First-principles data

compound  space group  case  method  result
La₂PtCuSn₄  Amm2, No. 38  (001) slab, a half-occupied layer of Sn termination above La and, on the other side, a half-occupied layer of Sn termination above Sn and La  DFT (r2SCAN)  mean surface energy γ 1.12 J/m2; average isotropic surface stress (positive = tensile) 0.7 N/m
InAl7N8  Cm  (001) surface, ending in InAlN2 over Al2N2 and, on the other side, ending in Al2N over N  DFT (r2SCAN)  mean surface energy γ 2.08 J/m2; energy of filled surface states above the top of the valence band 0.54 eV; unoccupied surface-state position below the conduction band edge 1.52 eV; average isotropic surface stress (positive = tensile) -0.9 N/m